Simulation summary

CaRuPF (P4/nmm) was studied in DFT (r2SCAN), where its quadrupole coupling size (Ru) equals 70.2 MHz, its highest NQR line (Ru) equals 21.1 MHz, its field gradient Vzz (P) equals -3.19 ×10²¹ V/m², its field gradient's asymmetry (P) equals 0.00, its field gradient Vzz (F) equals 0.13 ×10²¹ V/m² and its field gradient's asymmetry (F) equals 0.00.
Ba12TiRu3O28 (P1) was studied in DFT (r2SCAN) (remark: the magnetic order is undecided), where its largest atomic moment equals 0.68 μB, its magnetisation equals 0.07 T and its lead of parallel spins over the best other order equals 1 meV per magnetic atom.
CrSiO2 (P2/c) was studied in r2SCAN+U, where its volume equals 10.7 Å³ per atom.
Within DFT (r2SCAN), MgAlSi (Pnma) is found to have a formation energy of -0.03 eV per atom.